Computed values

* In2GaN2As (P3m1, trigonal): PBEsol unit cell volume 211.1 Å³, number of atoms in the cell 12
* Co2Al (P4/mmm): r2SCAN unit cell volume (Z = 2) 68.16 Å³
* lithium metaarsenate (C2/m, monoclinic): PBEsol volume of the unit cell (20 atoms) 285.8 Å³
* TaVN2 (Cmc2_1, orthorhombic): PBEsol cell volume (16 atoms) 153.3 Å³, volume per atom 9.579 Å³
* Al2Ga3N5 (Imm2, orthorhombic): r2SCAN conventional cell volume 220.2 Å³, number of formula units Z 2
* Ga3AsP2 (Cmc2_1, orthorhombic): PBEsol unit cell volume (Z = 4) 500.9 Å³, volume per atom 20.87 Å³
* PtAlNbO6 (P-1, triclinic): r2SCAN cell volume (Z = 8) 739.4 Å³
* BaSrRu2O6 (Fm-3m, cubic): PBEsol conventional cell volume 491.2 Å³, number of formula units Z 4
* Ba7Sr (Im-3m, cubic): r2SCAN unit cell volume 1022 Å³, number of atoms in the cell 16, volume per atom 63.87 Å³
* hcp rhenium: r2SCAN volume of the conventional unit cell (2 atoms) 29.41 Å³, volume per atom 14.70 Å³
* MgOsO4 (P2/c, monoclinic): MACE-MPA-0 (machine-learned potential) unit cell volume (Z = 2) 133.8 Å³
* LiCoF4 (P2_1/c, monoclinic): AM05 (remark: not the ground state) unit cell volume (Z = 2) 131.8 Å³
* Pb3Bi2Te6 (R-3m): r2SCAN+rVV10 volume of the conventional unit cell (hexagonal axes, Z = 3) 1139 Å³, volume per atom 34.51 Å³
* Ca2BeN2 (I4/mmm, tetragonal): PET-MAD-S 1.6 (machine-learned potential) volume of the unit cell (10 atoms) 144.7 Å³
* Sr4CaSb4 (Cmce, orthorhombic): r2SCAN+rVV10 cell volume 1230 Å³, number of formula units Z 4
* Ca2LaGeN (P4/mmm, tetragonal): BLYP unit-cell volume (5 atoms) 120.8 Å³
* Zn3HgSn8 (Pm-3m): LDA unit-cell volume 295.8 Å³, number of formula units Z 1
* Hf3GeO8 (I-42m, tetragonal): r2SCAN unit-cell volume 259.4 Å³, number of atoms in the cell 24
* Li3Ga (Pmma, orthorhombic): r2SCAN conventional cell volume 134.1 Å³, number of formula units Z 2
* tetragonal rutile tin dioxide: PET-OMat-S+D3(BJ) (machine-learned potential) unit cell volume 74.53 Å³, number of atoms in the cell 6, volume per atom 12.42 Å³
* HgTi2O5 (P-1, triclinic): r2SCANh cell volume 152.9 Å³, number of atoms in the cell 8
* Y4CdAuZn2 (Pmm2, orthorhombic): vdW-DF-C09 cell volume V (8 atoms) 178.5 Å³
* LaCu (P6_3/mmc, hexagonal): MACE-MPA-0 (machine-learned potential) volume of the conventional unit cell (4 atoms) 102.6 Å³
* Cs2SnCl4Br2 (I4/mmm): PBEsol+D3(BJ)-ATM conventional cell volume (18 atoms) 538.7 Å³